DFT results

Task: estimate the r²SCAN result for tetragonal KCo4S4 [I4/mmm].
Answer: volume of the unit cell 335.5 Å³, number of atoms in the cell 18 and volume per atom 18.64 Å³